Calculated properties

VCoRh2 (P4/mmm) was studied in DFT (r2SCAN), where its colour CIELAB (L*) equals 86, its colour CIELAB (a*) equals 0.00, its colour CIELAB (b*) equals -1 and its colour CIELAB (C*) equals 1.
Within DFT (r2SCAN), La2Mg2Sn3 (C2/m) is found to have a resistivity times mean free path along worst axis of 60.0 ×10⁻¹⁶ Ω m².